According to DFT-r2SCAN, Zr₂O [P4₂/mnm] has an E above hull of 58 meV atom⁻¹, an atomization energy per atom of 6.67 eV/atom, a DOS at EF of 0.45 per eV per atom, a band value of the electronic specific heat coefficient of 3.15 mJ/(mol K²) and a density ρ of 6.85 g/cc.

At the DFT-r2SCAN level, Ba₂CuAu₃Ge₄ [P4̄m2] shows an E above hull of 35 meV atom⁻¹, an atomization energy per atom of 3.85 eV/atom, a DOS at EF of 0.40 per eV per atom, a band value of the electronic specific heat coefficient of 9.4 mJ/(mol K²), a density ρ of 9.15 g/cc and a heat of formation with spin-orbit effects included of -0.485 eV/atom.